* monoclinic CoAg$_{2}$F$_{6}$ [P2$_{1}$/c, no. 14]: r²SCAN+U net magnetic moment 0.00 μB/formula unit
* cubic TaThN$_{3}$ [Pm-3m, no. 221]: r2SCAN net magnetic moment 0.00 μB per formula unit
* rhombohedral Rh$_{3}$La$_{2}$Ge [R-3m, no. 166]: r2SCAN total spin moment 0.00 μB/formula unit
* RbCeFeS₃ [Cmcm, No. 63]: r²SCAN+rVV10 magnetic moment per formula unit 3.0 μB
* rhombohedral Fe$_{8}$ZnMn$_{3}$O$_{16}$ [R3m, no. 160]: r2SCAN net moment per formula unit 25.03 μB
* orthorhombic NiPrC$_{2}$ [Amm2, no. 38]: r2SCAN (remark: 4f moments left out) magnetic moment 0.00 μB/formula unit
* monoclinic VZr$_{2}$NaF$_{11}$ [C2/m, no. 12]: r²SCAN+U total spin moment 0.00 μB/formula unit
* Al7C [P2/m]: r2SCAN total magnetic moment 0.00 μB/formula unit